Simulation summary

Calculations on Mg4Te3S in Pmn2_1, #31 with r²SCAN+rVV10 yield a theoretical band gap of the nonpolar reference structure of 1.66 eV.